In2(C2O4)(SeO3)2·4H2O [P-1], (001) surface, ending in O over O and H | r2SCAN+rVV10 | outward displacement of the outermost O atoms relative to the slab centre: 0.09 Å
Pd₃(AsO₄)₂(001) slab [P1̄, no. 2], terminated by O over PdO | DFT (r2SCAN) | outward displacement of the outermost O atoms relative to the slab centre: 0.07 Å
ordered HgTe₀.₇₅Se₀.₂₅(110) slab [Pmn2₁, no. 31], terminated by HgSe over HgTe | r2SCAN+rVV10 | outward displacement of the outermost Se atoms relative to the slab centre: 0.06 Å | outward displacement of the outermost Hg atoms relative to the slab centre: -0.66 Å
BiCuSe₂(102) slab [Pnma, no. 62], terminated by Se over 2 Cu | r2SCAN+rVV10 | outward displacement of the outermost Se atoms relative to the slab centre: 0.13 Å